Computed values

formula; symmetry; functional; result
RbKZnS; F-43m; PBEsol; "unit cell volume (Z = 4) 467.8 Å³; volume per atom 29.24 Å³"
CsCdBr3; P63/mmc; PBEsol; "volume of the conventional unit cell 337.0 Å³; number of formula units Z 2"
Sr2PtZn; P6_3/mmc; r2SCAN+rVV10; unit cell volume (Z = 2) 259.7 Å³
BN; P6_3/mmc; r2SCAN+D4; unit cell volume (4 atoms) 38.24 Å³
Zr4Al2CO; P-3m1; PBEsol; "unit cell volume 131.1 Å³; number of atoms in the cell 8; volume per atom 16.39 Å³"
Nb5Co9Ga3Ge2; R3m; r2SCAN; "volume of the conventional unit cell (hexagonal axes) 763.2 Å³; number of atoms in the cell 57"
TbNiSi2; Cmcm; r2SCAN; unit cell volume (16 atoms) 258.7 Å³
stannite Cu2HgGeS4; -; HSE06; "cell volume 322.9 Å³; number of formula units Z 2; volume per atom 20.18 Å³"
Mg2PdBi; P4/mmm; r2SCAN; "unit cell volume 83.88 Å³; number of atoms in the cell 4"
LuZnIn2; P4/mmm; PBEsol; "unit-cell volume (Z = 1) 83.24 Å³; volume per atom 20.81 Å³"
MoVS3Se; P3m1; r2SCAN+D3(BJ); conventional cell volume (Z = 1) 109.5 Å³
ScPb2TaO6; P4/mmm; PBEsol; "volume of the conventional unit cell 132.9 Å³; number of formula units Z 1"